compound	symmetry	system	method	remark	result	measured
AgCuO₂ (001) surface	P2₁/c, #14	4.8 Å thick film	r²SCAN	-	work function 5.8 eV	-
BaCuZnGa	R3m	-	r²SCAN	-	density of states within about 0.2 eV of the Fermi level 0.576 states/eV per atom; mean Fermi velocity 4.613 10⁵ m/s	-
B₄Ca₅Ni₁₅	P6₃/mmc, #194	-	r²SCAN	-	states at the Fermi level per eV per atom of its element (Ca 3d) 0.17; states at the Fermi level per eV per atom of its element (Ni 3d) 0.38; states at the Fermi level per eV per atom of its element (B 2p) 0.21	-
AgCl₆CoRb	C2, #5	-	r²SCAN+U+rVV10 shifted to the HSE06 gap	-	computed onset above band gap 0.22 eV; onset of direct absorption at 10 per μm 1.99 eV; direct absorption at 589 nm 23 per μm; efficiency of an ideal solar cell 0.5 μm thick by direct absorption 26.7 %	-
scheelite-type CaMoO₄	I4₁/a, #88	-	r²SCAN+D3	-	energy of formation -2.8 eV per atom	formation enthalpy = -1541.4 kJ/mol, or -2.6626 eV/atom (single crystal, 298 K)
O₇Sb₃Sr	Pnma, #62	-	r²SCAN	-	computed band gap 0.0 eV	-
ThCu2Si2	I4/mmm	-	r²SCAN	-	plasma frequency 3.68 eV; rms Fermi velocity 5.66 ×10⁵ m/s; resistivity times mean free path 22.1 ×10⁻¹⁶ Ω m²; lowest plasma frequency 3.02 eV; highest plasma frequency 3.97 eV; resistivity times mean free path along best axis 19.9 ×10⁻¹⁶ Ω m²	-
Cd4TeSe3	P-43m	(210) surface, ending in half a plane of Se over Cd, from the bulk band edges	r²SCAN+rVV10	-	surface ionization energy 6.2 eV	-
LuO₄W	P-1, #2	-	r²SCAN+U	-	density 9.46 g/cm³; energy above competing phases 103 meV/atom	-
Ga₂P₄Sr₃	C2/c, #15	P(Ga)	HSE	-	transition level above valence band (+2/0) 0.60 eV; transition level below conduction band (+2/0) 1.17 eV; transition level above valence band (0/-2) 1.44 eV; transition level below conduction band (0/-2) 0.34 eV	-
Co₃Ni	P-6m2, #187	-	r²SCAN	-	volume 11 Å³ per atom	-
Ag₂BeSiTe₄	I-4, #82	-	r²SCAN and r²SCAN+rVV10	signs depend on the cell's orientation	electrons' part of the Pockels coefficient (r41) -4.35 pm/V; electrons' part of the Pockels coefficient (r63) -4.26 pm/V; electrons' part of the Pockels coefficient (r13) -1.29 pm/V; electrons' part of the Pockels coefficient (r51) -1.32 pm/V	-
LiO₄RbTe	I-4, #82	-	r²SCAN	-	density 3.645 g/cm³; mean distance to the nearest neighbour 1.993 Å; lattice constant a 5.807 Å; lattice constant c 7.673 Å; mean distance from the Te site to its 4 nearest neighbours 1.820 Å	-
AsCoNi	Pnma, #62	-	r²SCAN	-	absorption of a small sphere in water (400 to 700 nm) 15 μm²/μm³; absorption of a small sphere in water (700 to 1350 nm) 4.5 μm²/μm³	-
AlV₂Zn	P4/mmm, #123	-	r²SCAN	-	mean interband ε2 from 800 to 2500 nm 17	-
Ba₂O₅Re	Pnma, #62	-	r²SCAN	-	net moment 0.0 μB per atom	-